DFT results

| Compound | Symmetry | System | experiment | Functional | Result |
|---|---|---|---|---|---|
| Au$_{4}$Mg$_{2}$ScY | R-3m, no. 166 | - | - | r²SCAN | CIELAB lightness L* 77; CIELAB red-green coordinate a* 9; b* coordinate in CIELAB colour space 7; colour coordinate C* (CIELAB) 12 |
| CoMgPb | P4/nmm, no. 129 | - | - | HSE06 | C$_{33}$ 131.7 GPa; C$_{44}$ 6.90 GPa; Poisson's ratio from the Hill-averaged bulk and shear moduli 0.329 |
| ordered CdTe$_{0.75}$Se$_{0.25}$ | R3m, no. 160 | - | - | r2SCAN+rVV10 and r2SCAN | Fröhlich polaron constant α of conduction electrons 0.313; electron polaron binding energy E$_{p}$ 6.8 meV; polaron-renormalized electron effective mass 0.099 m_0; Frohlich coupling strength for holes 0.744; hole polaron binding energy 16 meV; polaron effective mass m$_{p}$* (holes) 0.58 m_0 |
| Mg2ScNbN4 | P2/m | - | - | r2SCAN shifted to the HSE06 gap | calculated absorption onset energy minus bandgap 0.54 eV; direct absorption edge (α = 10 μm⁻¹) 2.71 eV; direct absorption coefficient at 589 nm 1.5 per μm; theoretical maximum power conversion efficiency of a 0.5 μm thick solar cell from direct absorption 21.1 % |
| CoGa$_{4}$ | R-3m, no. 166 | - | - | r²SCAN | real part ε$_{1}$ of the complex permittivity for 633 nm light -0.90; imaginary dielectric function ε$_{2}$(633 nm) 33 |
| Co$_{2}$NbZr$_{2}$ | Immm, no. 71 | +2.4% isotropic strain within the (001) plane | - | PBEsol | lowest optical phonon frequency at Γ (imaginary shown as negative) 125.6 cm^-1 |
| RbK2LiPb4 | Cmcm | - | - | r2SCAN shifted to the HSE06 gap | RI at 589 nm (along a) 3.49; b-axis refractive index at 589 nm 4.78; refractive index n in the crystallographic c direction at λ = 589 nm 3.88 |
| 21H-SiC | P3m1 | - | SiC (α, hexagonal, P63mc): hole mass = 1 m_e | r²SCAN | DOS effective mass m$_{d}$* of the conduction band 0.91 m_0; conduction band effective density of states N$_{c}$ at 300 K 2.2e+19 cm^-3; energy separation to the next conduction band 0.37 eV; hole effective mass m$_{p}$* 1.7 m_0; hole DOS mass m$_{dh}$ 2.0 m_0; effective density of states in the valence band at 300 K 7.2e+19 cm^-3 |
| ordered Mg$_{0.5}$Zn$_{0.5}$O | C2/m, no. 12 | pressurized to 2.5 GPa | - | PBEsol | lowest optical phonon frequency at Γ (imaginary shown as negative) 139.3 cm^-1; κ$_{l}$,avg (300 K) 9.808 W/(m K); κ$_{l}$,avg (300 K, no isotope scattering) 9.976 W/(m K) |
| Ag$_{2}$GeTe$_{3}$ | Cc, no. 9 | n-type conduction | - | HSE06 with spin–orbit coupling | maximum S²σ/τ at 300 K for abs(S) ≥ 100 μV/K 0.95 ×10¹⁰ W/(m K² s); maximum S²σ/τ at 600 K for abs(S) ≥ 100 μV/K 17 ×10¹⁰ W/(m K² s) |
| β-GaS | P6$_{3}$/mmc, no. 194 | - | - | r2SCAN+D3 | E$_{exfol}$ 16.9 meV/Å^2 |
| LiSi2N3 | Cmc21 | - | - | r²SCAN | B/G 1.28; P-wave velocity V$_{P}$ 10.7 km s⁻¹; transverse elastic wave velocity v$_{t}$ 6.63 km s⁻¹; average acoustic velocity 7.31 km s⁻¹; T$_{D}$ 1021 K; glass limit of κ$_{lat}$ 2.9 W/(m K) |